Simulation summary

Within DFT (PBEsol), Nb₂SrBa₃O₉ (P-3m1) (uniaxial ε_[11-20] = +3%, ε⊥ = 0) is found to have a wavenumber of the lowest-lying optical phonon at the Brillouin zone centre (negative if imaginary) of -109.1 cm-1, a mean high-frequency relative permittivity of 4.524 and an orientationally averaged refractive index in the long-wavelength limit of 2.127.